Formula, Symmetry, Method, Formation energy from the elements [eV per atom]
Ag2CuSn, Pmmm, DFT-PBEsol, 0.04